First-principles data

Formula  Functional  Valence band offset (ZrO2 relative to SiO2) [eV]  Conduction band offset (ZrO2 relative to SiO2) [eV]
ferroelectric orthorhombic ZrO2(100)/SiO2(110) [I-42d] heterostructure  r²SCAN+rVV10 with HSE06 band edges  1.49  -0.84